crystal & space group & theory & remark & result & measured \\
\hline
orthorhombic Sc$_2$Pd$_5$Pt & #55 & r2SCAN & - & energy above the convex hull 2 meV/atom; cohesive energy 5.19 eV/atom; density of states at the Fermi energy 0.65 per eV per atom; bare Sommerfeld coefficient 12.16 mJ/(mol K²); calculated density 10.8 g/cm^3; formation energy E$_f$ calculated with spin–orbit coupling (SOC) -0.901 eV/atom & - \\
hexagonal TmIr$_3$B$_2$ & #191 & r2SCAN & 4f levels left out & energy above the convex hull 5 meV/atom; density of states at the Fermi energy 0.28 per eV per atom; bare Sommerfeld coefficient 3.90 mJ/(mol K²); calculated density 16.09 g/cm^3; formation energy E$_f$ calculated with spin–orbit coupling (SOC) -0.751 eV/atom & - \\
Ba8PtAu2 & C2/m & r2SCAN & - & energy above the convex hull 25 meV/atom; cohesive energy 3.12 eV/atom; density of states at the Fermi energy 0.99 per eV per atom; bare Sommerfeld coefficient 25.5 mJ/(mol K²); calculated density 5.22 g/cm^3; formation energy E$_f$ calculated with spin–orbit coupling (SOC) -0.486 eV/atom & - \\
cubic NpAl$_2$ & #227 & r2SCAN & - & energy above the convex hull 0.0 meV/atom; cohesive energy 4.29 eV/atom; density of states at the Fermi energy 0.56 per eV per atom; bare Sommerfeld coefficient 3.93 mJ/(mol K²); calculated density 7.97 g/cm^3; formation energy E$_f$ calculated with spin–orbit coupling (SOC) -0.409 eV/atom & density = 8.189 g/cm³ (X-ray density) \\
monoclinic WRh$_2$Pt$_2$ & #12 & r2SCAN & - & energy above the convex hull 49 meV/atom; cohesive energy 6.26 eV/atom; density of states at the Fermi energy 1.07 per eV per atom; bare Sommerfeld coefficient 12.65 mJ/(mol K²); calculated density 17.69 g/cm^3; formation energy E$_f$ calculated with spin–orbit coupling (SOC) -0.215 eV/atom & - \\
orthorhombic BaCuPu$_2$N$_4$ & #63 & r2SCAN & - & energy above the convex hull 0.0 meV/atom; cohesive energy 5.02 eV/atom; density of states at the Fermi energy 0.18 per eV per atom; bare Sommerfeld coefficient 3.52 mJ/(mol K²); calculated density 10.16 g/cm^3; formation energy E$_f$ calculated with spin–orbit coupling (SOC) -1.106 eV/atom & - \\
monoclinic Ag$_6$CuS$_4$ & #5 & r2SCAN & - & energy above the convex hull 81 meV/atom; cohesive energy 3.07 eV/atom; density of states at the Fermi energy 0.39 per eV per atom; bare Sommerfeld coefficient 10.0 mJ/(mol K²); calculated density 6.76 g/cm^3 & - \\
rhombohedral La$_{12}$Ge$_6$C & #148 & r2SCAN & - & energy above the convex hull 73 meV/atom; cohesive energy 4.80 eV/atom; density of states at the Fermi energy 0.90 per eV per atom; bare Sommerfeld coefficient 40.1 mJ/(mol K²); calculated density 5.98 g/cm^3 & - \\